Formula  Symmetry  Theory  Result
rhombohedral ordered Ge0.2Si0.8  #160  SevenNet-l3i5 (machine-learned potential)  unit cell volume (hexagonal axes, 30 atoms) 630.9 Å³
HfPt2Ni  P4/mmm  r2SCAN  unit-cell volume 60.11 Å³; number of atoms in the cell 4
W2O3S3  Cmm2  r²SCAN+rVV10  unit cell volume 346.8 Å³; number of atoms in the cell 16
orthorhombic SrNdSbS4  #62  r²SCAN+rVV10  cell volume (28 atoms) 685.2 Å³; volume per atom 24.47 Å³
ZnSc2Se4 spinel  -  PBEsol  cell volume 1298 Å³; number of formula units Z 8
cubic cobalt ruthenium silicide Co2RuSi  #225  PET-OMat-S (machine-learned potential)  unit cell volume (16 atoms) 191.0 Å³; volume per atom 11.94 Å³
monoclinic Ir2Rh3Pt2 intermetallic  #12  LDA  volume of the unit cell (14 atoms) 193.6 Å³
GdBi17Te17Se18S  P1  r²SCAN+rVV10  unit-cell volume (Z = 1) 1698 Å³